Simulation summary

Task: estimate the r2SCAN result for Sr2Ca5Sn3N2 [Cmmm].
Answer: unscreened plasma frequency 1.77 eV, rms Fermi velocity ⟨v_F²⟩^(1/2) 4.57 ×10⁵ m/s, λ × ρ0 76.2 ×10⁻¹⁶ Ω m², lowest free-carrier plasma energy 0.55 eV, largest principal value of ωp 2.42 eV and ρλ along the most favorable axis 40.4 ×10⁻¹⁶ Ω m²

Task: estimate the r²SCAN+D3(BJ) result for 6H-CdI2 [P3m1].
Answer: wavenumber of the lowest-lying optical phonon at the Brillouin zone centre (negative if imaginary) 13.30 cm⁻¹

Q: What does r2SCAN give for Ti₂Pt₉Cu [P4/mmm, #123]?
A: The 450 nm reflectance is 66 %, the 550 nm reflectance is 65 %, the 633 nm reflectance is 64 % and the 650 nm reflectance is 64 %.

Q: What does r2SCAN give for orthorhombic Mn₂B?
A: The elastic modulus c44 is 176 GPa, the elastic modulus c55 is 188 GPa and the elastic modulus c66 is 171 GPa.